When Cr4FeCuS8 in F-43m is calculated with DFT-r2SCAN, the square root of the per-axis mean-square displacement (MSD) of Cu at 0 K is 0.047 Å, the square root of the per-axis mean-square displacement (MSD) of Fe at 0 K is 0.043 Å, the square root of the per-axis mean-square displacement (MSD) of Cr at 0 K is 0.041 Å and the square root of the per-axis mean-square displacement (MSD) of S at 0 K is 0.048 Å. When YCrO4 (yttrium chromate(V)) in I4_1/amd is calculated with DFT-r2SCAN, the ΔHf is -2.84 eV per atom. When D03 triiron silicide is calculated with revTPSS, the ΔHf is -0.39 eV per atom. In the lab, it shows a formation enthalpy of -93.72 kJ/mol. When InZrFe2 in Pmma is calculated with DFT-r2SCAN, the occupation n_5p per In atom is 2.5 and the band center ε_5p − EF of occupied In states is -3.02 eV. We ran DFT (LDA) on MgLaNi4 in F-43m and found that its density of states N(E) averaged over approximately EF ± 0.2 eV is 0.947 states/eV per atom. When Mo2Ho2C3 in C2/m is calculated with DFT-r2SCAN, the plasma frequency is 2.6 eV, the rms Fermi velocity is 0.30 ×10⁶ m/s, the sum of the spin-up and spin-down DOS at the Fermi energy is 0.42 per eV per atom, the electron–phonon mass-enhancement parameter λ is 0.47, the transport electron-phonon coupling constant is 0.51 and the λtr-weighted median phonon energy is 26 meV. We ran DFT-r2SCAN on Ba4PtO6 in R-3c and found that its elastic modulus c11 is 133 GPa, its elastic modulus c12 is 61.2 GPa, its elastic modulus c13 is 54.2 GPa, its elastic modulus c33 is 174 GPa, its elastic modulus c44 is 36.4 GPa and its elastic modulus c14 is 2.5 GPa. We ran DFT-HSE06 on MgSr8Ba2 in C2/m and found that its calculated energy gap is 0.00 eV. When Ag2RbCs2F7 in I4/mmm is calculated with DFT-r2SCAN, the T_lum (film thickness 10 nm) is 97 %, the width of the hyperbolic region is 0.37 eV and the mean imaginary part of the interband dielectric function from 800 to 2500 nm is 6.4. We ran DFT-r2SCAN on AlAu4Mg in C2/m and found that its electronic density of states N(EF) with SO coupling is 0.27 per eV per atom. We ran r²SCAN+rVV10 on C11H14OS in P-1 and found that its ΔHf is -0.14 eV per atom. We ran DFT-r2SCAN on Pd4Fe in I4/m and found that its worst-axis ρ0λ is 13.5 ×10⁻¹⁶ Ω m² and its current spin polarization is 47 %. We ran r²SCAN+rVV10 on I4/mmm Ca4P2O(001) on Fm-3m PbS(100) and found that its work of separation W_sep is 0.841 J/m², its shortest nearest-neighbor distance across the interface is 2.71 Å and its interface dipole potential step ΔV is -0.858 eV. We ran DFT-r2SCAN on MnPd6As in P4/mmm and found that its avg. Bader charge (Mn) is 0.97 e, its avg. Bader charge (Pd) is -0.19 e and its avg. Bader charge (As) is 0.19 e. We ran DFT-r2SCAN on Ga2InAg6 in P-1 and found that its ħω_p (intraband, unscreened) is 6.01 eV, its minimum Drude plasma frequency over polarization directions is 5.29 eV, its lowest-energy plasmon is 9.57 eV, its −ε1/ε2 at 633 nm is 0.90, its solar absorptivity of the opaque material is 24 % and its T_lum (film thickness 10 nm) is 22 %. When C10H28Cl2N2O2S2 in P-1 is calculated with r²SCAN+rVV10, the pressure derivative of the band gap is -5.9 meV/GPa, the calculated band gap volume deformation potential is 0.08 eV, the calculated derivative of the smallest direct gap with respect to ln V is 0.07 eV and the bulk modulus (K) is 13.8 GPa.